Within r2SCAN meta-GGA, ZrPd<sub>6</sub>Zn<sub>5</sub> [Cmmm] is found to have a states at the Fermi level of 0.28 per eV per atom.
Within r2SCAN meta-GGA, SrPd5P2 [Immm] is found to have a states at the Fermi level of 0.66 per eV per atom.